Computed values

PET-OMAD-S (machine-learned potential) predicts that ordered CuAl0.5Ga0.5S2 in I-4 has a conventional cell volume of 290.4 Å³, a number of atoms in the cell of 16 and a volume per atom of 18.15 Å³.
r²SCAN gives Ti2Sn3 in P4/m a conventional cell volume of 207.8 Å³ and a number of atoms in the cell of 10.
r²SCAN predicts that Ta4MnC3 in P6_3/mmc has a conventional cell volume (Z = 2) of 206.7 Å³.
HSE06 predicts that Sr4NiAu in P4/mmm has a conventional cell volume (Z = 1) of 217.3 Å³.